Crystal	Space group	Case	Method	Result
Ba3Fe2Ge4O14	C2	-	r²SCAN+U shifted to the HSE06 gap	refractive index at long wavelengths 1.85; electronic permittivity 3.42; refractive index at 589 nm 1.89; birefringence at long wavelengths 0.072; birefringence at 589 nm 0.085; Abbe number 30
Te₂SO₇	Pmn2₁, no. 31	H interstitial defect (Hᵢ)	r²SCAN+rVV10 with HSE06 band edges	zero phonon line (hole capture at charge -1) 3.22 eV; relaxation energy (hole capture at charge -1) 1.53 eV; mean phonon energy (hole capture at charge -1) 101 meV; classical barrier to nonradiative capture (hole capture at charge -1) 0.47 eV; emission peak if radiative (hole capture at charge -1) 1.70 eV; emission width at 300 K (hole capture at charge -1) 0.95 eV
HfTa₇C₈	P2/m, no. 10	neutral Ta vacancy (VTa) (site 2 of 5), 32-atom cell	DFT (r2SCAN)	density of states within about 0.4 eV of the Fermi level 0.258 states/eV per atom
CaBiO₂Br	P2₁/m, no. 11	-	DFT (r2SCAN)	volume 21.1 Å³/atom